Simulation summary

Calculations on LuSbO$_4$ in P2/c, no. 13 with PBEsol yield a unit cell volume (Z = 2) of 147.9 Å³.
Calculations on NbPd$_3$Te in Pmmn, no. 59 with r2SCAN yield a unit cell volume of 388.0 Å³ and a number of formula units Z of 4.
With r2SCAN, we obtain for SrZn$_2$Ge$_2$ in I4/mmm, no. 139 a unit cell volume (10 atoms) of 202.6 Å³ and a volume per atom of 20.26 Å³.
Calculations on Fe2CoMn3 in P2/m with HSE06 (remark: not the ground state; doubtful) yield a unit cell volume of 59.65 Å³ and a number of atoms in the cell of 6.
Calculations on MgBeSnPbAs$_4$ in C2, no. 5 with r2SCAN yield a unit cell volume of 1222 Å³ and a number of atoms in the cell of 48.
With optB88-vdW, we obtain for SrScPt$_2$Ga$_2$ in P$\bar{3}$m1, no. 164 a unit cell volume (6 atoms) of 125.7 Å³.
Calculations on In$_6$As$_3$SbP$_2$ in P31m, no. 157 with PBEsol yield a unit cell volume (Z = 1) of 337.8 Å³.
Calculations on Ca$_2$Ag$_2$BiSb in Pmc2$_1$, no. 26 with PBEsol yield a unit cell volume (12 atoms) of 297.6 Å³.
Calculations on ordered Zr$_{0.25}$Ti$_{0.25}$Hf$_{0.5}$O$_2$ in Immm, no. 71 with r2SCAN yield a unit cell volume (24 atoms) of 290.0 Å³ and a volume per atom of 12.09 Å³.
With PBEsol, we obtain for Ba$_2$Pd$_3$ in Immm, no. 71 a unit cell volume (10 atoms) of 243.2 Å³.
With r2SCAN+rVV10, we obtain for BaMnGe in P4/nmm, no. 129 a unit cell volume (Z = 2) of 157.3 Å³.
Calculations on Ti2Cr4Al3C3 in C2/c with r2SCAN yield a unit cell volume of 575.5 Å³ and a number of atoms in the cell of 48.